Calculated properties

DFT-PBEsol run on Al3As2InSb2 (No. 8) finished: unit cell volume = 433.7 Å³, number of formula units Z = 2
DFT-r2SCAN run on Li3SiBO5 (Pna21) finished: volume of the conventional unit cell (Z = 4) = 341.6 Å³, volume per atom = 8.540 Å³